Crystal & Symmetry & Theory & Result \\
\hline
K2PbHgI4 & C2/m & r2SCAN+rVV10 & unit cell volume (16 atoms) 645.4 Å³ \\
Hf2AsN & P63/mmc & DFT (r2SCAN) & unit cell volume (8 atoms) 121.9 Å³ \\
monoclinic Cr$_{2}$FeTe$_{4}$ & C2/m, monoclinic & DFT-PBE & unit cell volume (Z = 2) 319.1 Å³; volume per atom 22.79 Å³ \\
rhombohedral AlC$_{3}$Hf$_{5}$Si & R3m, rhombohedral & SevenNet-0 (machine-learned potential) & unit cell volume (hexagonal axes, 30 atoms) 466.8 Å³ \\
trigonal Sb$_{2}$SrZn$_{2}$ & P$\bar{3}$m1, trigonal & DFT-PBEsol & unit cell volume (Z = 1) 132.3 Å³; volume per atom 26.46 Å³ \\
Mn2Fe2CoNi3 & P4mm & MEAM (force field) & unit cell volume (Z = 1) 92.38 Å³ \\
monoclinic LiMo$_{8}$Ni$_{7}$O$_{32}$ & Pm, monoclinic & DFT (r2SCAN) & unit cell volume 579.4 Å³; number of formula units Z 1 \\
orthorhombic Cl$_{9}$MnNi$_{2}$Tl$_{3}$ & Cmmm, orthorhombic & r2SCAN+U+rVV10 & unit cell volume (Z = 2) 690.6 Å³ \\
B20 FeSi & - & SevenNet-l3i5 (machine-learned potential) & unit cell volume 88.10 Å³; number of formula units Z 4; volume per atom 11.01 Å³ \\
tetragonal AlLiO$_{2}$ & P4$_{1}$2$_{1}$2, tetragonal & PET-MAD-S 1.6+D3(BJ) (machine-learned potential) & unit cell volume 163.8 Å³; number of atoms in the cell 16 \\
hexagonal GaGeSr & P$\bar{6}$m2, hexagonal & DFT (r2SCAN) & unit cell volume (3 atoms) 74.25 Å³ \\
Ba2CoB6O12 & R-3 & r2SCAN+U & unit cell volume (hexagonal axes) 722.6 Å³; number of atoms in the cell 63 \\